First-principles data

According to r2SCAN, Bi1 C1 Ga1 La4 in Cmcm, orthorhombic has a Re(ε) at 633 nm of 5.2 and an imaginary permittivity ε″ at 633 nm of 15. At the HSE06 level, C1 Ge1 Y2 in P63/mmc, hexagonal shows a C33 of 197.3 GPa, a C44 of 59.12 GPa, a Poisson's ratio (Voigt–Reuss–Hill average) of 0.220, a polycrystalline longitudinal elastic wave velocity v_l of 5.708 km s⁻¹, a S-wave velocity of the polycrystalline material of 3.421 km s⁻¹ and an elastic Debye temperature θ_D of 409.5 K. At the r2SCAN+rVV10 level, a Nb2B3 (010) (Cmcm)/CdS (110) (F-43m) stack (remark: this method failed a lab check: work of separation) shows a W_sep of 2.07 J m⁻². According to r2SCAN with HSE06's shift, Si0.72Ba0.28O1.72 glass (remark: a learned potential made the glass) has a calculated E_Tauc of 6.36 eV and a n at 633 nm of 1.605. At the r2SCAN+rVV10 level, Co1 Ni3 Sn2 in P-3m1, trigonal shows an electronic density of states near the Fermi level (within about 0.2 eV) of 0.670 states/eV per atom. At the PBEsol level, zinc fluorogermanate in P-31c, trigonal shows a ΔE_f of -2.4 eV/atom. According to r2SCAN+rVV10, C20H15OPS2 in P-1, triclinic has a mean C Bader volume of 11.7 Å3, a mean H Bader volume of 6.4 Å3, a mean P Bader volume of 4.9 Å3, a mean O Bader volume of 18.0 Å3 and a mean S Bader volume of 24.2 Å3. According to r2SCAN, the neutral calcium vacancy (V_Ca) in β-monocalcium silicate in P-1, triclinic (Wyckoff 2i, x = 0.03, y = 0.25, z = 0.01, calcium-rich growth) has a defect formation energy without geometry optimisation of 12.05 eV and a ΔM_net of 2 μB. According to r2SCAN, Gd1 H1 O1 S1 in P21/m, monoclinic has a magnitude of the O quadrupole coupling constant of 6.92 MHz, a highest pure quadrupole resonance frequency of oxygen of 2.08 MHz, a V_zz at the H nucleus of 4.15 ×10²¹ V/m², an asymmetry parameter η of the H EFG tensor of 0.01, a magnitude of the H quadrupole coupling constant of 0.287 MHz and a highest pure quadrupole resonance frequency of hydrogen of 0.216 MHz. According to r2SCAN, Ge1 In4 O3 in I4/mmm, tetragonal has an electronic density of states near the Fermi level (within about 0.2 eV) of 0.290 states/eV per atom. At the r2SCAN+rVV10 level, C12H16BrNO3 in P-1, triclinic shows an average Bader charge of C of 0.35 e, an average Bader charge of H of 0.05 e, an average Bader charge of O of -1.20 e, an average Bader charge of N of -1.24 e and an average Bader charge of Br of -0.17 e. At the r2SCAN with HSE06 band edges level, a substitutional nitrogen impurity at the oxygen site (N_O) in Ba1 Mg1 O2 in Cmcm, orthorhombic (4c site at fractional coordinates (0, 0.69, 0.25), growth optimized for forming this defect) shows a defect formation energy at the valence band maximum (q = 0) of 1.17 eV and a defect formation energy at the valence band maximum (q = -1) of 3.76 eV. At the r2SCAN level, Er3 Os1 in Pnma, orthorhombic shows an interband part of Im ε(ω) at a photon energy of 3 eV of 16 and an interband part of Im ε(ω) at a photon energy of 5 eV of 6.7. At the r2SCAN+rVV10 with HSE06 band edges level, a sulfur antisite on the arsenic site (S_As) in cesium tetrathioarsenate in Pnma, orthorhombic (under the most favorable growth conditions for the defect) shows a defect formation energy at the valence band maximum (q = +1) of -0.53 eV, a defect formation energy at the valence band maximum (q = 0) of 1.56 eV and a defect formation energy at the valence band maximum (q = -1) of 3.89 eV. According to r2SCAN, a neutral Sc interstitial in Sc3ZrO in Pm-3m (35-atom cell) has a largest host-atom relaxation distance of 1.164 Å. At the r2SCAN level, Bi1 Dy1 Rh1 in P-62m, hexagonal shows an unscreened free-carrier plasma energy ħω_p of 2.27 eV, a minimum unscreened plasma energy over polarizations of 1.97 eV, a position of the lowest plasmon resonance of 14.65 eV, a solar energy absorption of an opaque layer of 51 %, a visible transmittance T_vis at a film thickness of 10 nm of 30 % and a bandwidth of hyperbolic dispersion of 0.00 eV. At the r2SCAN level, As2 Ni7 Sn1 in I4/mmm, tetragonal shows a per-atom electron population of the occupied As(4s) states of 1.6, an E_F-referenced center of mass of the occupied As 4s partial DOS of -12.91 eV, a per-atom electron population of the occupied As(4p) states of 3.9 and an E_F-referenced center of mass of the occupied As 4p partial DOS of -5.35 eV. According to HSEsol, Al1 W1 in P4/mmm, tetragonal has a minimum optical phonon frequency ω_min at the Γ point (imaginary modes negative) of 195.9 cm-1. According to r2SCAN, SrY4In5 in P4/mmm has a ΔE_f of -0.6 eV/atom. At the BEEF-vdW level, Au3 Cu1 Ir4 Ni2 Pt6 in P1, triclinic (external pressure of 3 GPa) shows a cell volume per atom of 15 A^3/atom. At the SevenNet-0 (machine-learned potential) level, H1 Lu1 O1 Se1 in P21/m, monoclinic shows a K_0 of 80 GPa. According to r2SCAN+U, LiCr(CO3)(SO4) in P21 has an effective electron mass in the b direction of 0.44 m_e. According to r2SCAN, Ga1 Pt1 Zr1 in P-62c, hexagonal has an average Bader charge of Zr of 1.76 e, an average Bader charge of Pt of -1.87 e and an average Bader charge of Ga of 0.11 e. According to r2SCAN+rVV10, amorphous As14Te86 (remark: a learned potential made the glass; this method failed its lab check; its conductivities tend to be low) has a k_AF (T = 600 K) of 0.137 W/(m K). At the r2SCAN with HSE06 band edges level, an YGa6/AlGaAs2 (001) Schottky junction (remark: this method failed its lab check) shows a Schottky barrier Φ_n of 0.57 eV and a Schottky barrier Φ_p of 1.17 eV. According to MACE-MPA-0 (machine-learned potential), the neutral scandium vacancy (V_Sc) in Al2 C1 O1 Sc6 in Fm-3m, cubic (30-atom supercell, referenced to the pure elements) has an E_form of 2.5 eV. At the r2SCAN level, Ba2 Pt3 Zn5 in Ibam, orthorhombic shows a N(E_F) with SOC of 0.38 per eV per atom. At the r2SCAN level, strontium scandate in Pnma, orthorhombic shows a static k value of 18. According to r2SCAN, Y2MgAu2 in P4/mbm has an average Bader charge of Y of 1.70 e, an average Bader charge of Mg of 1.07 e and an average Bader charge of Au of -2.24 e. At the LDA level, Al2 Au1 Ti1 in P4/mmm, tetragonal shows a ΔE_f of -0.6 eV/atom. At the r2SCAN level, Mg1 Pt2 V1 in P4/mmm, tetragonal shows a R at λ = 450 nm of 58 %, a R at λ = 550 nm of 61 %, a R at λ = 633 nm of 60 % and a R at λ = 650 nm of 60 %. According to PBEsol, Mn1 Pd1 Pt1 Si1 in F-43m, cubic (external pressure of 4 GPa) has an a-axis lattice constant of 6.025 Å, a D_calc of 11.68 g/cm^3, a mean nearest-neighbour distance of 2.609 Å and an average Si-site bond length (8 nearest neighbors) of 2.609 Å.